First-principles data

Nd2BiHfO4 (P4/mmm) was studied in r2SCAN, where its width of the transparency window above the lowest plasmon equals 1.01 eV, its photon-energy span of the hyperbolic band equals 1.69 eV, its C* (CIE L*C*h) equals 35, its lightness index L* equals 45, its a* value equals 35 and its b* value equals -3.